Computed values

When ScIrAl5 (space group P4/mmm) is calculated with r2SCAN, the bulk modulus B is 114 GPa. When InRh6Y5 (space group Immm, No. 71) is calculated with r2SCAN, the elastic tensor component C44 is 44.8 GPa, the elastic tensor component C55 is 37.2 GPa and the elastic tensor component C66 is 42.7 GPa. We ran r2SCAN+rVV10 on PbTlKO2 (space group C2/m, No. 12) and found that its formation enthalpy is -1.16 eV per atom. When ZrY2N3 (space group P6_3/mmc, No. 194) is calculated with r2SCAN (remark: the magnetic order is undecided), the net spin moment is 0.09 μB/atom. We ran r2SCAN+rVV10 on Ti2AlN(0001) [P6_3/mmc] deposited on BaCO3(100) [Pnma] and found that its shortest interatomic distance across the interface is 1.97 Å and its interfacial dipole shift is 2.28 eV. When TlBaCrCl6 (space group P-31c) is calculated with r2SCAN+U+rVV10, the Tl 6s electron count per atom (filled states) is 2.0, the occupied Tl 6s band center relative to the valence band maximum is -3.01 eV, the Tl 6p electron count per atom (filled states) is 0.7, the Ba 5p electron count per atom (filled states) is 6.0, the occupied Ba 5p band center relative to the valence band maximum is -11.46 eV and the Cr 3d electron count per atom (filled states) is 4.4. We ran r2SCAN on rhombohedral ErOF and found that its r2SCAN electronic dielectric constant is 3.22. We ran r2SCAN on MnY2Ge3 (space group Pmm2, No. 25) and found that its bulk modulus B is 80 GPa. When CuCaSr4 (space group P4/mmm, No. 123) is calculated with r2SCAN, the C44 is 9.66 GPa, the Poisson's ratio (Voigt–Reuss–Hill average) is 0.299, the longitudinal acoustic velocity (polycrystalline average) is 3.018 km s⁻¹, the vt (polycrystal) is 1.617 km s⁻¹ and the elastic-constant Debye temperature TD is 153.5 K. We ran r2SCAN on IrLa2CaO6 (space group P2_1/c, No. 14) and found that its average electron effective mass is 7.40 m_0. When Cs6At2Br3 (space group C2/m, No. 12) is calculated with r2SCAN+rVV10, the theoretical band gap including spin-orbit coupling is 0.00 eV. We ran r2SCAN on Ti4Rh5Zn (space group P4/mmm) and found that its average interband ε₂ between 800 and 2500 nm is 31. When YTeCl (space group Pmmn, No. 59) is calculated with r2SCAN+rVV10, the electric field gradient (EFG) Vzz at yttrium nuclei is -3.07 ×10²¹ V/m², the quadrupole asymmetry parameter for yttrium is 0.65, the electric field gradient (EFG) Vzz at tellurium nuclei is 5.11 ×10²¹ V/m², the quadrupole asymmetry parameter for tellurium is 0.10, the electric field gradient (EFG) Vzz at chlorine nuclei is -4.26 ×10²¹ V/m² and the quadrupole asymmetry parameter for chlorine is 0.74. We ran HSE06 on URb2Cl5 (space group Pnma, No. 62) and found that its theoretical direct gap Eg^dir is 3.29 eV. We ran r2SCAN on HgPb3S2Se2 (space group R3m, No. 160) and found that its average electron effective mass is 0.17 m_0. We ran r2SCAN+rVV10 with HSE06 band edges on Hg on Zn's site in HgZn2Te3 (space group Cc) (site 4a at 0.0 0.25 0.5, in the growth that favours it most) and found that its formation energy for EF in the middle of the band gap is 0.04 eV. We ran r2SCAN+rVV10 with HSE06 band edges on a SrTe(100) [Fm-3m]/PbTe(100) [Fm-3m] junction, coincidence cell 2 and found that its valence-band offset (SrTe minus PbTe) is -0.156 eV and its conduction-band offset (SrTe minus PbTe) is 1.66 eV. We ran r2SCAN on V5S6 (space group P-31c, No. 163) (calculated at 300 K) and found that its frequency below which phonons contribute 50% of κL in 100 nm grains is 95 cm⁻¹ and its frequency below which phonons contribute 90% of κL in 100 nm grains is 182 cm⁻¹. We ran r2SCAN on the GaTi3N (0 0 1) surface (space group Cmcm, No. 63) and found that its surface energy per unit area is 2.25 J m⁻². When Mo4V2LiN8 (space group Cmcm, No. 63) (double counting: following, bands: r2scan, kelvin: 600) is calculated with r2SCAN+DMFT at 600 K, the magnetic-ion character at the poorer band edge in DMFT, set to 0 if gapless or if a wide band determines the gap is 0.00 %. We ran r2SCAN on AlZn4Sc5 (space group P4/mmm, No. 123) and found that its bulk modulus B is 82 GPa. When MnMoSrP2 (space group I-4m2, No. 119) is calculated with r2SCAN, the electric field gradient (EFG) Vzz at strontium nuclei is -4.11 ×10²¹ V/m², the quadrupole asymmetry parameter for strontium is 0.00, the Sr quadrupolar coupling magnitude is 30.3 MHz, the highest-frequency Sr NQR line is 5.05 MHz, the electric field gradient (EFG) Vzz at molybdenum nuclei is 2.57 ×10²¹ V/m² and the quadrupole asymmetry parameter for molybdenum is 0.00. We ran HSE06 on the C_N–Zn_Al center in w-AlN and found that its metastable (+2/+1) level relative to the valence band maximum is 1.45 eV, its metastable (+2/+1) level's depth below the conduction band minimum is 4.15 eV, its metastable (+1/0) level relative to the valence band maximum is 0.52 eV and its metastable donor ionization energy (+1/0) is 5.08 eV. We ran Boltzmann equation in the hybrid HSE06 on orthorhombic-I HfO2 (space group Pbca) (temperature: 300) and found that its orientationally averaged κph at room temperature from the BTE with HSE06 force constants is 14.64 W/(m·K), its κL along the lowest-κ direction at room temperature (HSE06, BTE) is 13.49 W/(m·K), its κL,max/κL,min at room temperature (HSE06, BTE) is 1.16, its phonon ⟨Γ/ω⟩ at room temperature (HSE06, BTE) is 1.41 % and its relative coherence contribution to the lattice thermal conductivity at room temperature (BTE, HSE06) is 3.52 %. Experiment gives HfO2 (phase not stated) a thermal conductivity of 1.7 W/(m K). When delafossite AgAlO2 (space group R-3m) is calculated with DSH, the theoretical Eg^dir is 4.952 eV. When a N_O center in cubic antiperovskite Na3OCl is calculated with DD-RSH-CAM, the (+1/0) level relative to the valence band maximum is 3.30 eV, the donor ionization energy (+1/0) is 2.68 eV, the acceptor ionization energy (0/-1) is 5.13 eV and the (0/-1) level's depth below the conduction band minimum is 0.85 eV. We ran LDA on Ge4S5O3 (space group P1, No. 1) and found that its energy relative to the composition-weighted average of GeO2 and GeS2 in their P41212 forms is 61.46 meV/atom. When AgSbSeS (space group P4/mmm) is calculated with r2SCAN, the L* is 84, the CIE a* is -7, the CIE b* is 3 and the C* is 8. When La4CuZn3 (space group P4/mmm) is calculated with r2SCAN (remark: metallic, and in good metals electrons carry most of the heat), the ratio of bulk to shear moduli (K/G) is 2.06, the longitudinal acoustic velocity is 3.58 km s⁻¹, the shear wave velocity is 1.94 km s⁻¹, the mean sound speed is 2.17 km s⁻¹, the Debye temperature TD is 218 K and the minimum lattice thermal conductivity is 0.47 W/(m·K). We ran HSE06 on the O 1s core level of Bi3CuO6 (space group P2/m) and found that its binding energy with respect to the top of the valence band is 526.86 eV. We ran r2SCAN+rVV10 on ZrS2Br2 (space group P-1, No. 2) and found that its convex hull distance ΔE_hull is 0.0 meV/atom, its cohesive energy Ec is 4.39 eV per atom and its density is 3.98 g/cm^3. We ran r2SCAN+rVV10 on BaAl2O4(0001) [P6_322] deposited on Bi2Te3(0001) [R-3m] and found that its work of separation is 0.38 J m⁻², its shortest interatomic distance across the interface is 3.01 Å and its interfacial dipole shift is 0.33 eV.